Computed values

GGA-PBE predicts that monoclinic H3OLuF4 (Cc, No. 9) has a magnetic moment of 0.00 μB per formula unit. r²SCAN gives Li12BiNb3O16 (R3m) a magnetic moment of 0.00 μB per formula unit. r²SCAN gives orthorhombic ScNaCl3 (Fddd, No. 70) a magnetic moment of 0.00 μB per formula unit. r²SCAN gives La12HfNi23Rh36 (P-6m2) a magnetic moment of 0.00 μB per formula unit. optB86b-vdW predicts that monoclinic Ga4Co6VMn (C2/m, No. 12) (remark: another spin order may be lower) has a magnetic moment of 6.24 μB per formula unit. r²SCAN gives Sc2Co17 (R-3m) a magnetic moment of 28.51 μB per formula unit. r²SCAN predicts that tetragonal GaZr2 (I4/mcm, No. 140) has a magnetic moment of 0.00 μB per formula unit. GGA-PBEsol gives CrB-type SrGe (Cmcm, No. 63) a magnetic moment of 0.00 μB per formula unit. r²SCAN+U predicts that tetragonal CdBaO2 (P-4m2, No. 115) has a magnetic moment of 0.00 μB per formula unit. optB86b-vdW gives orthorhombic WO2Br2 (Fmm2, No. 42) a magnetic moment of 0.00 μB per formula unit. r²SCAN predicts that hexagonal Mo3Ti9Si4B2 (P-62m, No. 189) has a magnetic moment of 0.00 μB per formula unit. GGA-PBEsol gives hexagonal Pb2Mn3V3 (P-6m2, No. 187) (remark: another spin order may be lower) a magnetic moment of 2.50 μB per formula unit. r²SCAN+rVV10 predicts that monoclinic CeCsP2S6 (P21/c, No. 14) has a magnetic moment of 0.5 μB per formula unit. r²SCAN gives triclinic FeK4Te3 (P1, No. 1) (remark: the magnetic order is undecided) a magnetic moment of 1.00 μB per formula unit. r²SCAN gives tetragonal InPt2ZrSc (P42/mnm, No. 136) a magnetic moment of 0.00 μB per formula unit. GGA-PBE gives trigonal CuLi2B (P-3m1, No. 164) a magnetic moment of 0.00 μB per formula unit.